Simulation summary

DFT-r2SCAN gives hexagonal rhodium monoboride (RhB) a S_vib at 50 K of 1.8 J/(mol K), a S_vib at 100 K of 9.0 J/(mol K), a S_vib at 200 K of 25.6 J/(mol K), a S_vib at 298 K of 40.0 J/(mol K), a S_vib at 600 K of 70.6 J/(mol K) and a S_vib at 1000 K of 95.0 J/(mol K). r2SCAN+rVV10 gives tetragonal CdMoTeO6 (cadmium telluromolybdate) (P-421m, tetragonal) a S_vib at 50 K of 22.5 J/(mol K), a S_vib at 100 K of 67.5 J/(mol K), a S_vib at 200 K of 147.6 J/(mol K), a S_vib at 298 K of 210.6 J/(mol K), a S_vib at 600 K of 344.7 J/(mol K) and a S_vib at 1000 K of 453.6 J/(mol K). r2SCAN+rVV10 predicts that orthorhombic CsSm2CuSe4 (Cmcm, orthorhombic) has a S_vib at 50 K of 52.0 J/(mol K), a S_vib at 100 K of 138.4 J/(mol K), a S_vib at 200 K of 258.4 J/(mol K), a S_vib at 298 K of 334.4 J/(mol K), a S_vib at 600 K of 472.0 J/(mol K) and a S_vib at 1000 K of 573.6 J/(mol K). r2SCAN+rVV10 predicts that beta-vanadium(V) oxide (V2O5) (P21/m, monoclinic) has a S_vib at 50 K of 4.9 J/(mol K), a S_vib at 100 K of 23.8 J/(mol K), a S_vib at 200 K of 72.8 J/(mol K), a S_vib at 298 K of 116.9 J/(mol K), a S_vib at 600 K of 216.3 J/(mol K) and a S_vib at 1000 K of 299.6 J/(mol K). When V2O5 (orthorhombic, Pmmn) is measured, the standard entropy is 131 J/(mol K) (298 K). r2SCAN+rVV10 predicts that monoclinic PdSnSe3 (C2/m, monoclinic) has a S_vib at 50 K of 32.0 J/(mol K), a S_vib at 100 K of 78.0 J/(mol K), a S_vib at 200 K of 147.0 J/(mol K), a S_vib at 298 K of 193.0 J/(mol K), a S_vib at 600 K of 278.0 J/(mol K) and a S_vib at 1000 K of 341.0 J/(mol K). DFT-r2SCAN predicts that monoclinic CaCuAs2O7 (P21/c, monoclinic) has a S_vib at 50 K of 14 J/(mol K), a S_vib at 100 K of 56 J/(mol K), a S_vib at 200 K of 144 J/(mol K), a S_vib at 298 K of 218 J/(mol K), a S_vib at 600 K of 377 J/(mol K) and a S_vib at 1000 K of 508 J/(mol K). r2SCAN+rVV10 predicts that cubic In7GaP8 (F-43m, cubic) has a S_vib at 50 K of 67 J/(mol K), a S_vib at 100 K of 176 J/(mol K), a S_vib at 200 K of 360 J/(mol K), a S_vib at 298 K of 496 J/(mol K), a S_vib at 600 K of 758 J/(mol K) and a S_vib at 1000 K of 960 J/(mol K). DFT-r2SCAN gives monoclinic Bi2MgPtO6 (P21/c, monoclinic) a S_vib at 50 K of 21 J/(mol K), a S_vib at 100 K of 64 J/(mol K), a S_vib at 200 K of 151 J/(mol K), a S_vib at 298 K of 224 J/(mol K), a S_vib at 600 K of 378 J/(mol K) and a S_vib at 1000 K of 501 J/(mol K). DFT-r2SCAN gives monoclinic Sr3UZr2N6 (C2/m, monoclinic) a S_vib at 50 K of 17 J/(mol K), a S_vib at 100 K of 71 J/(mol K), a S_vib at 200 K of 185 J/(mol K), a S_vib at 298 K of 278 J/(mol K), a S_vib at 600 K of 469 J/(mol K) and a S_vib at 1000 K of 618 J/(mol K). r2SCAN+rVV10 gives hexagonal CrMoSe4 (P-6m2, hexagonal) a S_vib at 50 K of 15.6 J/(mol K), a S_vib at 100 K of 54.6 J/(mol K), a S_vib at 200 K of 128.4 J/(mol K), a S_vib at 298 K of 181.2 J/(mol K), a S_vib at 600 K of 280.8 J/(mol K) and a S_vib at 1000 K of 356.4 J/(mol K). DFT-r2SCAN gives rutile germania (GeO2) (P42/mnm, tetragonal) a S_vib at 50 K of 0.9 J/(mol K), a S_vib at 100 K of 6.0 J/(mol K), a S_vib at 200 K of 22.8 J/(mol K), a S_vib at 298 K of 40.2 J/(mol K), a S_vib at 600 K of 81.9 J/(mol K) and a S_vib at 1000 K of 117.6 J/(mol K). Experimentally, it has a standard entropy of 9.5 cal/(mol K) (tetragonal, 298 K). r2SCAN+rVV10 predicts that orthorhombic BaSn2S5 (Pccn, orthorhombic) has a S_vib at 50 K of 34.4 J/(mol K), a S_vib at 100 K of 94.4 J/(mol K), a S_vib at 200 K of 192.8 J/(mol K), a S_vib at 298 K of 263.2 J/(mol K), a S_vib at 600 K of 396.8 J/(mol K) and a S_vib at 1000 K of 496.8 J/(mol K). DFT-r2SCAN gives monoclinic Mn4RhS8 (C2/m, monoclinic) a S_vib at 50 K of 21 J/(mol K), a S_vib at 100 K of 87 J/(mol K), a S_vib at 200 K of 230 J/(mol K), a S_vib at 298 K of 339 J/(mol K), a S_vib at 600 K of 554 J/(mol K) and a S_vib at 1000 K of 716 J/(mol K). DFT-r2SCAN gives K2SrV4O12 (P4/nbm) a S_vib at 50 K of 48 J/(mol K), a S_vib at 100 K of 142 J/(mol K), a S_vib at 200 K of 314 J/(mol K), a S_vib at 298 K of 445 J/(mol K), a S_vib at 600 K of 722 J/(mol K) and a S_vib at 1000 K of 950 J/(mol K). DFT-r2SCAN predicts that rhombohedral MgPtO3 (R3c, rhombohedral) has a S_vib at 50 K of 3.0 J/(mol K), a S_vib at 100 K of 14.5 J/(mol K), a S_vib at 200 K of 46.0 J/(mol K), a S_vib at 298 K of 77.5 J/(mol K), a S_vib at 600 K of 150.0 J/(mol K) and a S_vib at 1000 K of 210.0 J/(mol K). r2SCAN+U predicts that trigonal CaMnSbO6 (P-31c, trigonal) has a S_vib at 50 K of 11.7 J/(mol K), a S_vib at 100 K of 41.4 J/(mol K), a S_vib at 200 K of 109.8 J/(mol K), a S_vib at 298 K of 171.0 J/(mol K), a S_vib at 600 K of 306.0 J/(mol K) and a S_vib at 1000 K of 415.8 J/(mol K). DFT-r2SCAN gives rhombohedral BaZrO3 (BZO) (R-3c, rhombohedral) a S_vib at 50 K of 11.5 J/(mol K), a S_vib at 100 K of 38.5 J/(mol K), a S_vib at 200 K of 89.0 J/(mol K), a S_vib at 298 K of 128.0 J/(mol K), a S_vib at 600 K of 206.5 J/(mol K) and a S_vib at 1000 K of 268.0 J/(mol K). Experimentally, BaZrO3 (cubic, Pm-3m) has a standard entropy of 125 J/(mol K). DFT-r2SCAN predicts that Ba3MgRh2O9 (P63/mmc) has a S_vib at 50 K of 30 J/(mol K), a S_vib at 100 K of 99 J/(mol K), a S_vib at 200 K of 237 J/(mol K), a S_vib at 298 K of 348 J/(mol K), a S_vib at 600 K of 582 J/(mol K) and a S_vib at 1000 K of 766 J/(mol K). r2SCAN+rVV10 gives orthorhombic Te2SO7 (Pmn21, orthorhombic) a S_vib at 50 K of 22 J/(mol K), a S_vib at 100 K of 65 J/(mol K), a S_vib at 200 K of 142 J/(mol K), a S_vib at 298 K of 205 J/(mol K), a S_vib at 600 K of 346 J/(mol K) and a S_vib at 1000 K of 464 J/(mol K). r2SCAN+rVV10 predicts that orthorhombic Ba3PtSe2 (Immm, orthorhombic) has a S_vib at 50 K of 57.6 J/(mol K), a S_vib at 100 K of 135.6 J/(mol K), a S_vib at 200 K of 231.0 J/(mol K), a S_vib at 298 K of 289.2 J/(mol K), a S_vib at 600 K of 393.0 J/(mol K) and a S_vib at 1000 K of 469.2 J/(mol K). DFT-r2SCAN gives Ca11Fe2N10 (Cm) a S_vib at 50 K of 28 J/(mol K), a S_vib at 100 K of 122 J/(mol K), a S_vib at 200 K of 334 J/(mol K), a S_vib at 298 K of 506 J/(mol K), a S_vib at 600 K of 862 J/(mol K) and a S_vib at 1000 K of 1145 J/(mol K). DFT-r2SCAN predicts that orthorhombic KNaGeO3 (Pna21, orthorhombic) has a S_vib at 50 K of 12.0 J/(mol K), a S_vib at 100 K of 43.2 J/(mol K), a S_vib at 200 K of 100.8 J/(mol K), a S_vib at 298 K of 145.2 J/(mol K), a S_vib at 600 K of 237.0 J/(mol K) and a S_vib at 1000 K of 310.2 J/(mol K). DFT-r2SCAN predicts that Ti2AlN (R3m) has a S_vib at 50 K of 1.2 J/(mol K), a S_vib at 100 K of 11.2 J/(mol K), a S_vib at 200 K of 42.4 J/(mol K), a S_vib at 298 K of 70.8 J/(mol K), a S_vib at 600 K of 132.0 J/(mol K) and a S_vib at 1000 K of 180.8 J/(mol K). DFT-r2SCAN gives tetragonal LaNi2Si2 (I4/mmm, tetragonal) a S_vib at 50 K of 12.5 J/(mol K), a S_vib at 100 K of 46.5 J/(mol K), a S_vib at 200 K of 107.0 J/(mol K), a S_vib at 298 K of 151.0 J/(mol K), a S_vib at 600 K of 234.0 J/(mol K) and a S_vib at 1000 K of 296.5 J/(mol K). DFT-r2SCAN gives triclinic GdRuO4 (P-1, triclinic) a S_vib at 50 K of 8.4 J/(mol K), a S_vib at 100 K of 30.0 J/(mol K), a S_vib at 200 K of 78.6 J/(mol K), a S_vib at 298 K of 120.6 J/(mol K), a S_vib at 600 K of 211.2 J/(mol K) and a S_vib at 1000 K of 284.4 J/(mol K). DFT-r2SCAN gives monoclinic K2NbF7 (potassium heptafluoroniobate(V)) (P21/c, monoclinic) a S_vib at 50 K of 35 J/(mol K), a S_vib at 100 K of 95 J/(mol K), a S_vib at 200 K of 197 J/(mol K), a S_vib at 298 K of 276 J/(mol K), a S_vib at 600 K of 434 J/(mol K) and a S_vib at 1000 K of 558 J/(mol K). DFT-r2SCAN predicts that trigonal NaNiIO6 (P312, trigonal) has a S_vib at 50 K of 9.0 J/(mol K), a S_vib at 100 K of 34.2 J/(mol K), a S_vib at 200 K of 93.6 J/(mol K), a S_vib at 298 K of 149.4 J/(mol K), a S_vib at 600 K of 279.0 J/(mol K) and a S_vib at 1000 K of 387.0 J/(mol K). DFT-r2SCAN predicts that monoclinic BiSc3S6 (P21/m, monoclinic) has a S_vib at 50 K of 29 J/(mol K), a S_vib at 100 K of 89 J/(mol K), a S_vib at 200 K of 207 J/(mol K), a S_vib at 298 K of 294 J/(mol K), a S_vib at 600 K of 460 J/(mol K) and a S_vib at 1000 K of 586 J/(mol K). r2SCAN+rVV10 gives monoclinic PdGeS3 (C2/m, monoclinic) a S_vib at 50 K of 15.5 J/(mol K), a S_vib at 100 K of 45.0 J/(mol K), a S_vib at 200 K of 99.0 J/(mol K), a S_vib at 298 K of 140.0 J/(mol K), a S_vib at 600 K of 221.5 J/(mol K) and a S_vib at 1000 K of 283.5 J/(mol K). r2SCAN+U gives tetragonal AlCrMoO6 (P42nm, tetragonal) a S_vib at 50 K of 2.7 J/(mol K), a S_vib at 100 K of 18.9 J/(mol K), a S_vib at 200 K of 71.1 J/(mol K), a S_vib at 298 K of 126.0 J/(mol K), a S_vib at 600 K of 253.8 J/(mol K) and a S_vib at 1000 K of 361.8 J/(mol K). r2SCAN+rVV10 gives orthorhombic Cs2NaYSb2 (Ibam, orthorhombic) a S_vib at 50 K of 68.4 J/(mol K), a S_vib at 100 K of 144.0 J/(mol K), a S_vib at 200 K of 238.2 J/(mol K), a S_vib at 298 K of 295.8 J/(mol K), a S_vib at 600 K of 399.0 J/(mol K) and a S_vib at 1000 K of 475.2 J/(mol K). DFT-r2SCAN gives zinc blende GeSi a S_vib at 50 K of 3.6 J/(mol K), a S_vib at 100 K of 13.4 J/(mol K), a S_vib at 200 K of 33.2 J/(mol K), a S_vib at 298 K of 49.2 J/(mol K), a S_vib at 600 K of 81.2 J/(mol K) and a S_vib at 1000 K of 106.0 J/(mol K).